Computed values

1. hexagonal ScAl₂P₃ [P6̄m2, #187]: GGA-PBEsol cell volume V (Z = 1) 100.2 Å³, volume per atom 16.71 Å³
2. cubic Au₂Al [Fm3̄m, #225]: r2SCAN-L volume of the conventional unit cell 224.9 Å³, number of formula units Z 4